{"formula": "T′-Nd2CuO4", "sg": "I4/mmm", "xc": "DFT-r2SCAN", "remark": "4f levels left out", "energy above the convex hull [meV/atom]": 0.0, "density [g/cm^3]": 7.22, "total mag. moment w/o 4f contribution [μB per formula unit]": 0.00, "experimental value": "density 7.3 g/cm³ (tetragonal)"}
{"formula": "normal spinel MgIn₂S₄", "xc": "DFT-r2SCAN", "energy above the convex hull [meV/atom]": 0.0, "E_coh [eV per atom]": 3.66, "density [g/cm^3]": 4.03, "experimental value": "density 4.132 g/cm³ (spinel, X-ray density)"}
{"formula": "SrGdF₅", "sg": "#15", "xc": "DFT-r2SCAN", "energy above the convex hull [meV/atom]": 11, "E_coh [eV per atom]": 5.79, "density [g/cm^3]": 5.76}
{"formula": "NpSn2F8", "sg": "C2/m", "xc": "r²SCAN+rVV10", "energy above the convex hull [meV/atom]": 51, "E_coh [eV per atom]": 4.85, "density [g/cm^3]": 6.65, "formation energy per atom including spin-orbit coupling [eV per atom]": -3.118}
{"formula": "NaSeH", "sg": "#160", "xc": "DFT-r2SCAN", "energy above the convex hull [meV/atom]": 0.0, "E_coh [eV per atom]": 2.69, "density [g/cm^3]": 2.95}
{"formula": "AgInSnTe4", "sg": "I-4", "xc": "r²SCAN+rVV10", "energy above the convex hull [meV/atom]": 5, "E_coh [eV per atom]": 3.03, "density [g/cm^3]": 5.93, "formation energy per atom including spin-orbit coupling [eV per atom]": -0.264}
{"formula": "Rb₂HgNbBr₆", "sg": "#166", "xc": "r²SCAN+rVV10", "energy above the convex hull [meV/atom]": 113, "E_coh [eV per atom]": 3.07, "density [g/cm^3]": 3.76, "formation energy per atom including spin-orbit coupling [eV per atom]": -1.255}
{"formula": "C₁₄H₁₂Cl₂OS", "sg": "#1", "xc": "r²SCAN+rVV10", "energy above the convex hull [meV/atom]": 207, "E_coh [eV per atom]": 4.90, "density [g/cm^3]": 1.53}
{"formula": "Na₂HgSnCl₆", "sg": "#146", "xc": "r²SCAN+rVV10", "energy above the convex hull [meV/atom]": 73, "E_coh [eV per atom]": 2.87, "density [g/cm^3]": 3.69, "formation energy per atom including spin-orbit coupling [eV per atom]": -1.430}
{"formula": "Al₂GeO₄", "sg": "#40", "xc": "DFT-r2SCAN", "energy above the convex hull [meV/atom]": 139, "E_coh [eV per atom]": 5.82, "density [g/cm^3]": 3.29}
{"formula": "C₁₃H₂₂O", "sg": "#2", "xc": "r²SCAN+rVV10", "energy above the convex hull [meV/atom]": 133, "E_coh [eV per atom]": 4.43, "density [g/cm^3]": 1.10}
{"formula": "Cu₃V₂F₁₂·12H₂O", "sg": "#2", "xc": "r²SCAN+U", "energy above the convex hull [meV/atom]": 0.0, "density [g/cm^3]": 2.70}
{"formula": "Sr₃O(OH)₄", "sg": "#164", "xc": "r²SCAN+rVV10", "energy above the convex hull [meV/atom]": 40, "E_coh [eV per atom]": 4.60, "density [g/cm^3]": 3.56}
{"formula": "RbTlHg₂Cl₈", "sg": "#2", "xc": "r²SCAN+rVV10", "energy above the convex hull [meV/atom]": 50, "E_coh [eV per atom]": 2.36, "density [g/cm^3]": 4.67, "formation energy per atom including spin-orbit coupling [eV per atom]": -1.086}
{"formula": "LaCeAg2O2Te2", "sg": "P4mm", "xc": "DFT-r2SCAN", "energy above the convex hull [meV/atom]": 1, "E_coh [eV per atom]": 5.06, "density [g/cm^3]": 7.32, "formation energy per atom including spin-orbit coupling [eV per atom]": -2.063}
{"formula": "Cs₂TcBrCl₅", "sg": "#107", "xc": "r²SCAN+rVV10", "energy above the convex hull [meV/atom]": 2, "E_coh [eV per atom]": 3.53, "density [g/cm^3]": 3.83}
{"formula": "C22H24O16Sm2", "sg": "P-1", "xc": "r²SCAN+rVV10", "remark": "4f levels left out", "energy above the convex hull [meV/atom]": 113, "density [g/cm^3]": 2.26}
{"formula": "Ac₆PuO₁₂", "sg": "#148", "xc": "DFT-r2SCAN", "energy above the convex hull [meV/atom]": 0.0, "E_coh [eV per atom]": 6.60, "density [g/cm^3]": 8.62, "formation energy per atom including spin-orbit coupling [eV per atom]": -3.541}
{"formula": "α-ScO(OH)", "sg": "#62", "xc": "DFT-r2SCAN", "energy above the convex hull [meV/atom]": 0.0, "E_coh [eV per atom]": 5.83, "density [g/cm^3]": 3.27, "experimental value": "ScO(OH) (orthorhombic, Cmcm): density 3020 kg/m³"}
{"formula": "BaTm₂CoO₅", "sg": "#62", "xc": "r²SCAN+U", "remark": "4f levels left out", "energy above the convex hull [meV/atom]": 0.0, "density [g/cm^3]": 8.54, "total mag. moment w/o 4f contribution [μB per formula unit]": 0.00}
{"formula": "Li₄Mn₃Ti₃Sn₂O₁₆", "sg": "#8", "xc": "r²SCAN+U", "energy above the convex hull [meV/atom]": 37, "density [g/cm^3]": 4.58, "formation energy per atom including spin-orbit coupling [eV per atom]": -2.486}
{"formula": "RbBe₂PuCl₈", "sg": "#148", "xc": "r²SCAN+rVV10", "energy above the convex hull [meV/atom]": 46, "E_coh [eV per atom]": 3.96, "density [g/cm^3]": 3.53, "formation energy per atom including spin-orbit coupling [eV per atom]": -2.048}
{"formula": "SrIn2F8", "sg": "C2/m", "xc": "DFT-r2SCAN", "energy above the convex hull [meV/atom]": 0.0, "E_coh [eV per atom]": 4.45, "density [g/cm^3]": 5.83}
{"formula": "Tl4NpTe4", "sg": "C2/m", "xc": "r²SCAN+rVV10", "energy above the convex hull [meV/atom]": 31, "E_coh [eV per atom]": 3.31, "density [g/cm^3]": 8.19, "formation energy per atom including spin-orbit coupling [eV per atom]": -0.557}